## Y6SiTe3S2 (C2/m)
r2SCAN+rVV10 results
mean atomic volume: 25.6 Å^3/atom

## CoSn2 (Cmce, orthorhombic)
r²SCAN results
modulus of the Co atomic spin moment with SO coupling: 0.67 Bohr magnetons

## 2H-S2Ta (P63/mmc, hexagonal), +3% [11-20] uniaxial strain
LDA (VWN) results
DOS within ~0.2 eV of EF: 0.808 states/eV per atom

## IrO6TeZn (P-31c, trigonal)
r²SCAN results
hull distance: 80 meV/atom
atomisation energy per atom: 4.17 eV atom⁻¹
mass density: 7.86 g/cm3
formation energy E_f calculated with spin–orbit coupling (SOC): -1.077 eV atom⁻¹